## rhombohedral Mo<sub>4</sub>Ti (R-3m)
r²SCAN results
remark: metallic, and in good metals electrons carry most of the heat
κ<sub>el</sub> at 300 K from the Wiedemann–Franz relation: 97 W/mK
Pugh ratio (K/G): 2.40
longitudinal sound velocity: 6.35 km s⁻¹
shear wave velocity: 3.28 km s⁻¹
mean sound speed: 3.68 km s⁻¹
Debye temperature T<sub>D</sub>: 438 K
κ<sub>L</sub>,min: 1.2 W/mK

## monoclinic UKRb<sub>2</sub>Cl<sub>8</sub> (P2/m)
r2SCAN+U results
convex hull distance ΔE<sub>hull</sub>: 84 meV per atom
ρ<sub>calc</sub>: 2.65 g/cm^3

## CoAs2 (P21/c)
HSE06 with spin–orbit coupling results
undoped Seebeck coefficient at 300 K in the density-of-states scattering model: 221 μV/K
undoped Seebeck coefficient at 600 K in the density-of-states scattering model: 183 μV/K
undoped Seebeck coefficient at 900 K in the density-of-states scattering model: 136 μV/K

## hexagonal Bi<sub>2</sub>CoHf<sub>6</sub> (P-62m)
Eliashberg theory (on r2SCAN's linear response, with PBEsol's spin-orbit correction) results
r2SCAN electronic specific heat coefficient γ, including any spin-orbit correction: 18.64 mJ/(mol K²)
T<sub>c</sub> (anisotropic Eliashberg, r2SCAN, any SOC correction included): 1.3 K
electron-phonon coupling constant: 0.57
r2SCAN superconducting transition temperature from isotropic Eliashberg theory including any spin-orbit correction: 1.2 K
clean-limit London penetration depth (r2SCAN, with any spin-orbit correction): 77 nm
intrinsic coherence length ξ<sub>0</sub> (r²SCAN, SOC-corrected where applicable): 275 nm

## Mg2Sc2O5 (P63/mmc)
HSE results
E<sub>f</sub>: -3.24 eV atom⁻¹

## vertical tin disulfide/gallium(II) sulfide heterostructure of monolayers
r2SCAN+rVV10 with HSE06 band edges results
CBO (SnS<sub>2</sub> relative to GaS): -1.41 eV

## triclinic AlK<sub>3</sub>As<sub>2</sub> (P-1)
r2SCAN+rVV10 results
K<sub>0</sub>: 20 GPa

## trigonal Co<sub>2</sub>BaF<sub>6</sub> (P-31m), +2.4% uniaxial strain along [11-20]
PBEsol+DMFT results
largest lasting magnetic moment of any d shell in the paramagnetic regime: 2.934 μ_B
max. d-shell μ<sub>inst</sub>: 2.945 μ_B